Computed values

YLaTe2 (R3m) / r2SCAN+rVV10 / nearest-neighbour bond length d(Y–Te): 3.05 angstrom / nearest-neighbour bond length d(La–Te): 3.16 angstrom
SnCoF6 (R-3) / r2SCAN / Hill shear modulus: 27.22 GPa / Hill-averaged Young's modulus: 62.27 GPa / elastic stiffness coefficient c11: 54.94 GPa / elastic stiffness coefficient c12: -4.64 GPa / elastic stiffness coefficient c13: 28.82 GPa / elastic stiffness coefficient c33: 84.84 GPa
CaAlGa3O7 (C2/c), disordered solid solution / HSE06 / calculated band gap with SOC: 4.76 eV / calculated bowing parameter b of the energy gap: 0.27 eV
luzonite (Cu3AsS4), Mg substitutional on Cu (Mg_Cu), at (0, 0, 0) on Wyckoff site 2a, growth optimized to form this defect / r2SCAN with HSE06 band edges (remark: further charges may be stable) / E_form (EF at midgap): 0.75 eV
rhombohedral BiFeO3 (R3c), +5.4% shear strain between [1-100] and [11-20] / r2SCAN0 / net magnetization: 0.00 μB/atom [experimental value: BiFeO3 (perovskite): saturation moment per atom = 0.01 μB (in a saturating field, 5 K, weak ferromagnetism of canted antiferromagnet, epitaxial film, SQUID magnetometry)]
InMgCsF6 (Imma) / r2SCAN shifted to the HSE06 gap / refractive index in the long-wavelength limit: 1.44 / clamped-ion dielectric permittivity ε(∞): 2.07 / real refractive index (589 nm): 1.45 / zero-frequency electronic birefringence Δn(0): 0.011 / birefringence value (Δn) at λ = 589 nm: 0.011 / Abbe number Vd: 87
AlEu2NaP3 (C2/m) / r2SCAN / magnetization: 1.02 T / spin polarization ratio at the Fermi level: 88 %
Ga9Ag2La3 (Immm) / r2SCAN / atomic volume: 20.6 A^3/atom
SnLa2O5 (Pnma) / r2SCAN / shear modulus: 59 GPa / Young's modulus E: 156 GPa
OsTe2 (Pnnm), self-trapped hole / r2SCAN (remark: no self-trapped carrier was found) / energy gain upon self-trapping: 0.00 eV
Pt2Te3 (R-3m) / r2SCAN+rVV10 / root-mean-square displacement of Pt along one axis at 298 K: 0.075 angstrom / root-mean-square displacement of Te along one axis at 298 K: 0.082 angstrom
amorphous TeO2, W on Te's site / HSE06 (remark: this method missed its lab check; a learned potential made the glass; only 3 of 6 sites gave a value) / σ[ε_vert(+2→+1) − E_VBM] over sites: 0.20 eV
CuNi2Fe3(PO4)6 (R3) / r2SCAN+U / plasma frequency: 0.54 eV / root-mean-square Fermi velocity: 0.61 ×10⁵ m/s / ρλ: 117 ×10⁻¹⁶ Ω m² / minimum plasma frequency: 0.41 eV / plasma frequency along the direction where it is highest: 0.60 eV / ρ × λ (best axis): 101 ×10⁻¹⁶ Ω m²
Pt5GaSb (P4/mmm) / r2SCAN / Pt 5d orbital occupancy per atom: 9.0 / platinum 5d band centre (filled states only, Fermi level at zero): -3.51 eV / Ga 4s orbital occupancy per atom: 1.2 / gallium 4s band centre (filled states only, Fermi level at zero): -7.46 eV / Ga 4p orbital occupancy per atom: 2.1 / gallium 4p band centre (filled states only, Fermi level at zero): -5.10 eV
HfNbMn2 (P4/mmm) / r2SCAN / antiferromagnetic transition temperature: 1290 K / magnetic ordering temperature in the mean-field approximation: 1460 K / magnon bandwidth W: 277 meV / maximum magnon velocity v_max: 72 km s⁻¹
In3Pt3Sr (Pmmn) / r2SCAN / interband ε2 at 3 eV: 7.7 / interband ε2 at 5 eV: 5.9